First-principles data

compound & symmetry & system & method & remark & result \\
\hline
LaRhAuSi & Cmcm & - & PBEsol & - & density 9.84 g cm⁻³; decomposition energy (negative if stable) -25 meV atom⁻¹; electronic density of states at the Fermi level N(EF) 0.67 per eV per atom \\
NaErSe2 & R-3m & - & r²SCAN & - & average ħω_LO 27 meV \\
La6Gd2O11 & P63mc & - & r²SCAN & - & decomposition energy (negative if stable) 30 meV atom⁻¹ \\
Ta2WGe3Si3(001) surface & C2 & slab thickness = 13.2 Å & optB88-vdW & doubtful: it includes the strain energy of another functional's geometry & specific surface energy 1.8 J/m^2 \\
MnPuO4(OH)2 & Cm & - & r²SCAN & - & hole effective density of states (Nv) at room temperature 9.8e+19 per cm³; VB1–VB2 splitting in the spin channel of the VBM 0.27 eV; magnitude of the VBM offset between spin channels 0.53 eV \\
TlAgCu2Br4 & I222 & - & r2SCAN shifted to the HSE06 gap + spin-orbit coupling & - & direct absorption edge (α = 1 μm⁻¹) 3.50 eV; calculated absorption onset energy minus bandgap 0.54 eV; direct absorption edge (α = 10 μm⁻¹) 3.87 eV; α at 589 nm (direct transitions only) 0.00 per μm; theoretical maximum power conversion efficiency of a 0.5 μm thick solar cell from direct absorption 1.9 % \\
HfCoGa & P-62m & - & r²SCAN & - & density 11.27 g cm⁻³; decomposition energy (negative if stable) -7 meV atom⁻¹; E_coh per atom 5.16 eV/atom; electronic density of states at the Fermi level N(EF) 0.58 per eV per atom \\
Li4Pt3Si(10-10) surface & R32 & - & r²SCAN & - & specific surface energy 1.2 J/m^2 \\
Bi4(P2Se6)3 & P-1 & I on the Se site, 2i site at (0.39, 0.83, 0.93), under the growth conditions most favorable for the defect & r2SCAN+rVV10 with HSE06 band edges & further charges may be stable & midgap formation energy 1.27 eV \\
AlB2 & P6/mmm & - & WC & - & electronic DOS in a window of about ±0.4 eV centered on the Fermi energy 0.127 states/eV per atom \\
melt-quenched amorphous Si0.81Y0.13La0.06O1.905 & - & - & r2SCAN+rVV10 & a learned potential made the glass & specific heat capacity in the harmonic approximation at 100 K 0.239 J/(g K); specific heat capacity in the harmonic approximation at 150 K 0.364 J/(g K); specific heat capacity in the harmonic approximation at 200 K 0.466 J/(g K); specific heat capacity in the harmonic approximation at 250 K 0.551 J/(g K); specific heat capacity in the harmonic approximation at room temperature 0.622 J/(g K); specific heat capacity in the harmonic approximation at 400 K 0.728 J/(g K) \\
K2MnHgCl6(110) surface & P-1 & slab thickness = 14.4 Å & PBEsol & not the ground state & surface electron affinity χ 4.2 eV \\